Simulation summary

Calculations on K4Ca(CN2)3 [Im-3m] with r2SCAN yield a hull distance of 41 meV/atom, an energy of cohesion of 4.77 eV/atom and a mass density of 2.36 g/cc.
With r2SCAN+U, we obtain for Cu2PaF8 [Fmm2] a hull distance of 32 meV/atom, a mass density of 5.96 g/cc and a formation energy with SOC of -2.953 eV/atom.
Calculations on Rb2LiNpCl6 [C2/m] with r2SCAN+U yield a hull distance of 37 meV/atom and a mass density of 3.58 g/cc.
Calculations on Ca2LuBiO6 [P2_1/c] with r2SCAN yield a hull distance of 0.0 meV/atom, an energy of cohesion of 5.46 eV/atom, a mass density of 6.90 g/cc and a formation energy with SOC of -2.631 eV/atom.
Calculations on BaZrBr6 [C2/m] with r2SCAN+rVV10 yield a hull distance of 53 meV/atom, an energy of cohesion of 4.03 eV/atom and a mass density of 4.28 g/cc.
Calculations on baddeleyite-type LuOF with r2SCAN yield a hull distance of 0.0 meV/atom, an energy of cohesion of 6.83 eV/atom and a mass density of 8.74 g/cc.
Calculations on Ba5AlMo2O11 [Pnma] with r2SCAN+U yield a hull distance of 13 meV/atom and a mass density of 5.82 g/cc.
Calculations on K3LaO3 [Imma] with r2SCAN yield a hull distance of 48 meV/atom, an energy of cohesion of 4.23 eV/atom and a mass density of 3.26 g/cc.
With r2SCAN+U, we obtain for K3Sr2MoO6 [C2/m] a hull distance of 37 meV/atom and a mass density of 4.14 g/cc.
Calculations on Rb3SiTe3 [C2/m] with r2SCAN+rVV10 yield a hull distance of 0.0 meV/atom, an energy of cohesion of 3.10 eV/atom, a mass density of 3.94 g/cc and a formation energy with SOC of -0.977 eV/atom.
Calculations on CeOSe [P4/nmm] with r2SCAN yield a hull distance of 0.0 meV/atom, an energy of cohesion of 5.98 eV/atom and a mass density of 7.17 g/cc.
Calculations on MnFeV4O12 [C2] with r2SCAN+U yield a hull distance of 8 meV/atom and a mass density of 3.38 g/cc.
With r2SCAN+rVV10, we obtain for SrCuSbTe3 [P21/m] a hull distance of 60 meV/atom, an energy of cohesion of 3.42 eV/atom, a mass density of 5.95 g/cc and a formation energy with SOC of -0.679 eV/atom.
Calculations on BaCuInF7 [C2/c] with r2SCAN yield a hull distance of 9 meV/atom, an energy of cohesion of 4.41 eV/atom and a mass density of 5.23 g/cc.
Calculations on Ag6AuF12 [P-1] with r2SCAN yield a hull distance of 38 meV/atom, an energy of cohesion of 2.89 eV/atom, a mass density of 6.15 g/cc and a formation energy with SOC of -1.253 eV/atom.
Calculations on Hg2In2ZrCl6 [C2/m] with r2SCAN+rVV10 yield a hull distance of 69 meV/atom, an energy of cohesion of 3.19 eV/atom, a mass density of 4.86 g/cc and a formation energy with SOC of -1.302 eV/atom.
With r2SCAN+U, we obtain for Ti2OF5 [P3_221] a hull distance of 21 meV/atom and a mass density of 3.05 g/cc.
With r2SCAN+U, we obtain for Mn15O20Br6 [Fm-3m] a hull distance of 0.0 meV/atom and a mass density of 4.83 g/cc.
Calculations on Rb3PuO4(OH)2·3H2O [C2/c] with r2SCAN+U yield a hull distance of 0.0 meV/atom and a mass density of 4.17 g/cc.
With r2SCAN+rVV10, we obtain for NbSeO5 [P1] a hull distance of 56 meV/atom, an energy of cohesion of 5.14 eV/atom and a mass density of 4.40 g/cc.
Calculations on V25O32 [P1] with r2SCAN+U yield a hull distance of 11 meV/atom and a mass density of 4.98 g/cc.
Calculations on RbCaF3 [Pm-3m] with r2SCAN yield a hull distance of 0.0 meV/atom, an energy of cohesion of 4.81 eV/atom and a mass density of 3.44 g/cc. When RbCaF3 (Pm-3m) is measured, the density is 3.429 g/cm³ (cubic perovskite, 298 K, X-ray density).
With r2SCAN+rVV10, we obtain for KTlReCl6 [P-31c] a hull distance of 91 meV/atom, an energy of cohesion of 3.43 eV/atom, a mass density of 3.96 g/cc and a formation energy with SOC of -1.278 eV/atom.
Calculations on Cu3Ti2Ta2O12 [C2/m] with r2SCAN+U yield a hull distance of 16 meV/atom, a mass density of 6.76 g/cc and a formation energy with SOC of -2.463 eV/atom.